Compound  Symmetry  Theory  Plasma frequency of the Drude term [eV]
Al<sub>7</sub>MgCu<sub>24</sub>S<sub>32</sub>  #8  r2SCAN, from the optical spectrum  2.06